As measured, Eu (bcc, Im-3m) has an ordered moment of 5.9 μB (for Eu, neutron diffraction). When Eu (Im-3m) is calculated with r2SCANh, the spin moment of Eu is 7.33 μB.